Ag$_{2}$CdS$_{3}$SeSn (space group Cm), V$_{Cd}$, under the most favorable growth conditions for the defect; r2SCAN+rVV10 with HSE06 band edges (remark: further charges may be stable); formation energy with the Fermi level at midgap 1.61 eV
La2MgNiO6 (space group R-3), O vacancy, in the growth that favours it most; r2SCAN with HSE06 band edges (remark: further charges may be stable); formation energy with the Fermi level at midgap 0.75 eV
AsCa$_{8}$I$_{4}$P$_{3}$ (space group R$\bar{3}$m), Pr$_{Ca}$, 6c site (0, 0, 0.27), most favorable growth conditions for this defect; r2SCAN+rVV10 with HSE06 band edges (remark: further charges may be stable); formation energy with the Fermi level at midgap -0.31 eV
ordered CdSe$_{0.5}$S$_{0.5}$ (space group P$\bar{4}$m2), V$_{Se}$, under the most favorable growth conditions for the defect; r2SCAN+rVV10 with HSE06 band edges (remark: further charges may be stable); formation energy with the Fermi level at midgap 1.25 eV
Pb2(BO3)Br (space group P321), Br vacancy, in the growth that favours it most; r2SCAN with HSE06 band edges; formation energy with the Fermi level at midgap 0.18 eV
L-FOSb, H$_{i}$, under the most favorable growth conditions for the defect; r2SCAN+rVV10 with HSE06 band edges; formation energy with the Fermi level at midgap 1.22 eV
InAlTe3 (space group Cc), Si on Al's site, in the growth that favours it most; r2SCAN+rVV10 with HSE06 band edges; formation energy with the Fermi level at midgap 0.97 eV
In$_{4}$O$_{12}$Sn$_{3}$ (space group P1), Zr$_{In}$, Wyckoff position 1a at (0, 0, 0), chemical potentials most favourable to the defect; r2SCAN with HSE06 band edges (remark: further charges may be stable; Its formation energy is below zero at every Fermi level, so either the crystal takes up this defect in bulk, or a competing phase that would limit it isn't listed); formation energy with the Fermi level at midgap -1.83 eV
MgCdSi2As4 (space group I-4), Cd on Mg's site, in the growth that favours it most; r2SCAN with HSE06 band edges; formation energy with the Fermi level at midgap 0.03 eV
3R-MoTe$_{2}$, O$_{Te}$, Wyckoff position 3a at (0, 0, 0.25), chemical potentials most favourable to the defect; r2SCAN+rVV10 with HSE06 band edges; formation energy with the Fermi level at midgap 1.04 eV
MgHgCd2S4 (space group I-42m), Ni on Mg's site, in the growth that favours it most; r2SCAN+rVV10 with HSE06 band edges; formation energy with the Fermi level at midgap 0.47 eV
PdSe2 (space group P21/c), Sb on Se's site, in the growth that favours it most; r2SCAN+rVV10 with HSE06 band edges (remark: further charges may be stable); formation energy with the Fermi level at midgap 0.91 eV
As$_{6}$Ca$_{5}$Sn$_{2}$ (space group Pbam), As$_{i}$, under the most favorable growth conditions for the defect; r2SCAN+rVV10 with HSE06 band edges; formation energy with the Fermi level at midgap 1.23 eV
In$_{3}$S$_{6}$Y (space group P2$_{1}$/m), N$_{S}$, 2e position (0.96, 0.25, 0.1), grown under conditions most conducive to this defect; r2SCAN with HSE06 band edges; formation energy with the Fermi level at midgap 2.72 eV
ordered W$_{0.5}$Mo$_{0.5}$S$_{2}$ (space group P$\bar{6}$m2), Re$_{Mo}$, under the most favorable growth conditions for the defect; r2SCAN+rVV10 with HSE06 band edges; formation energy with the Fermi level at midgap 0.79 eV
La$_{4}$O$_{7}$S$_{3}$Si$_{2}$ (space group I4$_{1}$/amd), Zr$_{La}$, Wyckoff site 16h, x = 0, y = 0.01, z = 0.34, growth conditions giving the lowest defect formation energy; r2SCAN with HSE06 band edges (remark: further charges may be stable); formation energy with the Fermi level at midgap 1.24 eV
Cu2HgSnTe2Se2 (space group C2), N on Te's site, in the growth that favours it most; r2SCAN+rVV10 with HSE06 band edges; formation energy with the Fermi level at midgap 3.19 eV
monoclinic Ba$_{2}$MgO$_{7}$Si$_{2}$, V$_{Ba}$, under the most favorable growth conditions for the defect; r2SCAN with HSE06 band edges (remark: further charges may be stable); formation energy with the Fermi level at midgap 1.32 eV
Ga$_{2}$O$_{9}$Pr$_{4}$ (space group P2$_{1}$/c), Pr$_{i}$, under the most favorable growth conditions for the defect; r2SCAN with HSE06 band edges; formation energy with the Fermi level at midgap 0.79 eV
rutile F$_{2}$Mg, V$_{F}$, under the most favorable growth conditions for the defect; r2SCAN with HSE06 band edges; formation energy with the Fermi level at midgap -0.69 eV
MgZnSe2 (space group Pmc21), Mg vacancy, in the growth that favours it most; r2SCAN+rVV10 with HSE06 band edges; formation energy with the Fermi level at midgap 1.50 eV
ordered Ga$_{1.5}$Al$_{0.5}$O$_{3}$ (space group R$\bar{3}$), Cl$_{O}$, 18f position, fractional coordinates 0.01, 0.7, 0.12, synthesis conditions most favouring the defect; r2SCAN with HSE06 band edges; formation energy with the Fermi level at midgap 2.12 eV
In2Ti2O7 (space group C2/m), In on Ti's site, in the growth that favours it most; r2SCAN with HSE06 band edges; formation energy with the Fermi level at midgap 1.45 eV
okayamalite (B$_{2}$Ca$_{2}$O$_{7}$Si), V$_{O}$, 8f position, fractional coordinates 0.08, 0.18, 0.81, synthesis conditions most favouring the defect; r2SCAN with HSE06 band edges (remark: further charges may be stable); formation energy with the Fermi level at midgap 1.66 eV
ordered Cd$_{0.5}$Zn$_{0.5}$Se (space group I$\bar{4}$2d), Se$_{Cd}$, under the most favorable growth conditions for the defect; r2SCAN+rVV10 with HSE06 band edges; formation energy with the Fermi level at midgap 1.50 eV
luzonite-type In$_{0.25}$Ga$_{0.75}$P (space group P$\bar{4}$3m), P$_{In}$, under the most favorable growth conditions for the defect; r2SCAN with HSE06 band edges; formation energy with the Fermi level at midgap 1.62 eV
La2Cu2O2TeS (space group P4mm), N on Te's site, in the growth that favours it most; r2SCAN with HSE06 band edges; formation energy with the Fermi level at midgap 2.87 eV
O$_{4}$Sc$_{2}$Zn (space group Fd$\bar{3}$m), F$_{O}$, under the most favorable growth conditions for the defect; r2SCAN with HSE06 band edges; formation energy with the Fermi level at midgap -0.31 eV
ilmenite-type LiNbO3 (space group R-3), Mg on Li's site, in the growth that favours it most; r2SCAN with HSE06 band edges (remark: further charges may be stable); formation energy with the Fermi level at midgap -0.36 eV
Bi$_{3}$GaS$_{6}$ (space group Cmc2$_{1}$), S$_{i}$, under the most favorable growth conditions for the defect; r2SCAN+rVV10 with HSE06 band edges (remark: further charges may be stable); formation energy with the Fermi level at midgap 0.87 eV
Mg$_{2}$N$_{2}$Sr (space group P$\bar{3}$m1), N$_{i}$, under the most favorable growth conditions for the defect; r2SCAN with HSE06 band edges; formation energy with the Fermi level at midgap 3.04 eV
SrBe3O4 (space group P-62c), La on Sr's site, in the growth that favours it most; r2SCAN with HSE06 band edges (remark: further charges may be stable); formation energy with the Fermi level at midgap -0.98 eV